According to DFT (r2SCAN), Bi2Si4O11 [#84] (remark: with most of the surface rearranged) has a weighted surface energy γ̄ (Wulff shape) of 0.48 J/m2, a dominant facet family's share of the equilibrium crystal shape (ECS) area of 84 %, a flatness of the minimum-surface-energy crystal shape of 1, an elongation of the Wulff polyhedron of 2.91, a particle sphericity from the Wulff construction of 0.75 and a formation energy at a particle size of 5 nm of -2.398 eV atom⁻¹. At the DFT (r2SCAN) level, TiB3O6 [#62] shows a weighted surface energy γ̄ (Wulff shape) of 0.62 J/m2, a flatness of the minimum-surface-energy crystal shape of 1.99, an elongation of the Wulff polyhedron of 1.02, a particle sphericity from the Wulff construction of 0.84 and a formation energy at a particle size of 5 nm of -2.616 eV atom⁻¹. According to DFT (r2SCAN), Ti4Pt4Ge3Sb [#215] has a weighted surface energy γ̄ (Wulff shape) of 1.47 J/m2, a dominant facet family's share of the equilibrium crystal shape (ECS) area of 48 %, a flatness of the minimum-surface-energy crystal shape of 1, an elongation of the Wulff polyhedron of 1, a particle sphericity from the Wulff construction of 0.94 and a formation energy at a particle size of 5 nm of -0.677 eV atom⁻¹.